Computed values

crystal  symmetry  case  functional  remark  theoretical smallest direct gap [eV]  experiment
rock salt tin(II) telluride  -  +1.5% uniaxial strain along [111], other dimensions held  r2SCAN meta-GGA  doubtful: the gap is so narrow that the bands may be crossed or inverted  0.169  unstrained SnTe (NaCl type, Fm-3m): band gap 0.18 eV (300 K)
ZrSe₂I₂  C2/m  -  r²SCAN+D3(BJ)-ATM  -  1.446  -